Computed values

Q: What does DFT-r2SCAN give for Ca2(CN2)F2 (P-3m1)?
A: The cell volume is 98.84 Å³ and the number of formula units Z is 1.

Task: estimate the AM05 result for GeSb2Se4 (I-4m2).
Answer: volume of the unit cell (Z = 2) 357.2 Å³

Task: estimate the DFT-PBEsol result for ThPb2 (P4/nmm).
Answer: conventional cell volume (Z = 2) 180.4 Å³

Task: estimate the optB88-vdW result for TaNbW2S8 (P1).
Answer: volume of the unit cell 225.6 Å³, number of formula units Z 1 and volume per atom 18.80 Å³